Formula & Space group & Case & Method & Remark & Result \\
\hline
RuAg & Pm-3m & - & r2SCAN+SOC & - & calculated VBM–CBM gap 0.00 eV \\
ordered Mg0.5Cd0.5S & R32 & - & hybrid DFT (HSE06) & - & calculated VBM–CBM gap 3.09 eV \\
TiRhPtIn & I-4m2 & - & DFT (r2SCAN) & - & average Bader volume of Ti 9.7 Å3; average Bader volume of Rh 18.0 Å3; average Bader volume of Pt 20.8 Å3; average Bader volume of In 14.9 Å3 \\
ML WSe2/PtTe & - & - & r2SCAN+rVV10 & - & unrelaxed separation energy per unit area 0.329 J/m2; interlayer distance 3.48 angstrom; contact work function 4.79 eV; vacuum level with the sheet relative to that without it -0.0492 eV \\
ordered Sn0.5Ge0.5 & P3m1 & P = 1.5 GPa & DFT (PBEsol) & without LO-TO splitting & highest optical phonon frequency at Γ 239 1/cm \\
Nb5Sn & Cmmm & - & DFT (r2SCAN) & - & ε2^inter(3 eV) 20; ε2^inter(5 eV) 14 \\
LaY5N6 & C2/m & - & r2SCAN shifted to the HSE06 gap & - & index of refraction at 589 nm for light polarized 8° from the c-axis 2.92; n(589 nm) nearly ⊥ bc 2.93; b-axis refractive index at 589 nm 2.99 \\
Ni2AuAl & P4/mmm & (110) surface, no spin & DFT (r2SCAN) & - & surface energy γ 1.57 J/m2 \\
Cd3Ga2Te6 & C2 & - & DFT (r2SCAN) & - & D_calc 5.58 g/cm³; decomposition energy (negative if stable) 18 meV/atom; E_coh 2.53 eV atom⁻¹ \\
TaV2Mo8 & C2/m & - & DFT (r2SCAN) & - & Re εr at 633 nm wavelength -1.7; imaginary part of the dielectric constant at a wavelength of 633 nm 28 \\
C14H16MnN2O6 & P2_1/c & - & r2SCAN+rVV10 & - & linear pressure coefficient of Eg -98.7 meV/GPa; calculated band-gap deformation potential dE_g/d ln V 1.62 eV; calculated direct band gap deformation potential ∂Eg,dir/∂ln V 1.25 eV; logarithmic volume derivative of the magnetic moment -0.02; bulk modulus of elasticity 16.4 GPa \\
Hf4C3N & C2/m & - & DFT (r2SCAN) & - & bulk modulus 255 GPa \\
Rb3AuGe4 & Pmmn & - & DFT (r2SCAN) & - & average Bader volume of Rb 31.7 Å3; average Bader volume of Au 31.4 Å3; average Bader volume of Ge 35.0 Å3 \\
La16Co5Ir3 & Cm & - & DFT (r2SCAN) & - & density of states at the Fermi energy 0.89 per eV per atom \\
CaGa2O4 (calcium gallate) & Fd-3m & - & hybrid DFT (HSE06) & - & calculated Eg^dir 4.58 eV; calculated SOC-corrected band gap 4.53 eV \\
GaTiSbO6 & P4_2nm & - & DFT (r2SCAN) & - & CBM effective mass 1.10 m0 \\
2H-BaNiO3 & P63/mmc & Ba vacancy, in the growth that favours it most & r2SCAN with HSE06 band edges & - & formation energy at the VBM for charge state +2 3.83 eV; formation energy at the VBM for charge state 0 5.43 eV; formation energy at the VBM for charge state -2 6.77 eV \\
BP(110)–HfGe interface & - & - & DFT (r2SCAN) & - & specific interface energy γi 1.21 J/m2 \\
Ba4Mn4Sn3Ge & I4mm & - & MACE-MPA-0 (machine-learned potential) & not the ground state & lowest ω_opt(Γ) (< 0 if imaginary) 51.83 1/cm \\
Au3In & Pmmn & - & DFT (r2SCAN) & - & gold phonon band centre 67 1/cm; indium phonon band centre 102 1/cm \\
Na10EuSn12 & I-43m & - & r2SCAN and PBEsol+U & - & wavenumber of the highest-lying longitudinal polar phonon 169 1/cm \\
NiS3O9 & Cc & - & r2SCAN+U and HSE06 & - & wavenumber of the highest-lying longitudinal polar phonon 1380 1/cm \\
Sc6Pd5Ga & Cmmm & - & DFT (r2SCAN) & - & bare conduction-electron plasma energy Ep 4.95 eV; minimum unscreened ħω_p over polarizations 4.63 eV; lowest plasmon energy 11.93 eV; localized surface plasmon resonance quality factor −ε1/ε2 at 633 nm 0.65; fraction of incident sunlight absorbed by an opaque specimen 40 %; light transmittance τv of a 10 nm layer 55 % \\
SrNpO2(SeO3)2 & P-1 & - & r2SCAN shifted to the HSE06 gap & - & absorption threshold for vertical transitions at α = 1 μm⁻¹ 3.64 eV; calculated absorption onset energy minus bandgap 0.48 eV; absorption threshold for vertical transitions at α = 10 μm⁻¹ 4.18 eV; direct optical absorption coefficient α at λ = 589 nm 0.00 per μm; ideal solar cell efficiency η (thickness L = 0.5 μm, direct absorption) 0.8 % \\
Mg2MnTi2S6 & C2/m & - & DFT (r2SCAN) & - & elastic stiffness C11 149 GPa; elastic stiffness C12 38.9 GPa; elastic stiffness C13 44.0 GPa; elastic stiffness C22 125 GPa; elastic stiffness C23 40.7 GPa; elastic stiffness C33 137 GPa \\
YRhPt2Si2 & P-3m1 & - & DFT (r2SCAN) & - & Vzz at the Y nucleus -1.69 ×10²¹ V/m²; yttrium electric field gradient (EFG) asymmetry parameter 0.00; rhodium electric field gradient (EFG) asymmetry parameter 0.00; Vzz at the Si nucleus 3.72 ×10²¹ V/m²; silicon electric field gradient (EFG) asymmetry parameter 0.00 \\
CoVO4 & Cmcm & temperature: 300 K & r2SCAN+U & - & frequency at 50% cumulative lattice thermal conductivity 100 1/cm; frequency at 90% cumulative lattice thermal conductivity 266 1/cm \\
Zr2NiP2 & P6_3/mmc & free carriers (electrons) & HSE06 + SOC & - & peak thermoelectric power factor per relaxation time at 600 K 15 ×10¹⁰ W/(m K² s); peak thermoelectric power factor per relaxation time at 900 K 26 ×10¹⁰ W/(m K² s) \\
Sc4BiSe3 & I4/mmm & - & HSE12s+SOC & - & calculated VBM–CBM gap 0.00 eV \\
chalcopyrite MgSnP2 & - & - & DFT (r2SCAN) & - & net spin moment 0.00 μB per atom \\
Y2ZnAs & Amm2 & - & DFT (r2SCAN) & - & logarithmic volume derivative of the magnetic moment -1.08; bulk modulus of elasticity 78.2 GPa \\
GdHO2 & P2_1/m & - & PBEsol+SOC & - & net spin moment 1.74 μB per atom \\